DFT results

Rb₂Rh(IO₃)₆ [R3̄, #148] by r2SCAN shifted to the HSE06 gap => calculated energy difference ΔE (absorption onset minus band gap) 0.01 eV, E_onset (direct absorption, α = 10/μm) 2.96 eV, α_direct at λ = 589 nm 0.013 per μm, theoretical maximum power conversion efficiency of a 0.5 μm thick solar cell from direct absorption 11.9 %
CuMg₃₀VO₃₂ [Pmmm, #47] by r2SCAN+U shifted to the HSE06 gap => calculated energy difference ΔE (absorption onset minus band gap) 0.01 eV, E_onset (direct absorption, α = 10/μm) 3.23 eV, α_direct at λ = 589 nm 0.00 per μm, theoretical maximum power conversion efficiency of a 0.5 μm thick solar cell from direct absorption 3.5 %